Computed values

## NaCoSi2O6 (P43212)
r2SCAN meta-GGA results
M_tot per f.u.: 0.00 μ_B

## LiScSe2 (R-3m)
r2SCAN meta-GGA results
total spin moment: 0.00 μB/formula unit

## Ba3Ca2Au3 (Cmcm)
r2SCAN meta-GGA results
total spin moment: 0.00 μB/formula unit

## NiAs-type iron monoantimonide (P63/mmc)
r2SCAN meta-GGA results
M_tot per f.u.: 0.00 μ_B

## Cu3BeO4 (P42/mmc)
PBE0 results
magnetic moment: 0.00 μB/formula unit

## MnWO4 (P2/c)
HSE06 hybrid DFT results
remark: in its own antiferromagnetic order
M_tot per f.u.: 0.00 μ_B

## As2O5 (arsenic pentoxide) (C2/c)
HSE06 hybrid DFT results
magnetic moment per formula unit: 0.00 μB

## ThPt3Be (P4mm)
DFT (PBEsol) results
net moment: 0.00 μB/formula unit